Compound  Space group  Functional  Voigt-Reuss-Hill Poisson ratio ν_VRH  Speed of sound (longitudinal, polycrystalline) [km s⁻¹]  Speed of sound (shear waves, polycrystal) [km s⁻¹]  Elastic Debye temperature θD [K]
NbAgCu4  F-43m  r2SCAN meta-GGA  0.306  5.347  2.829  397.5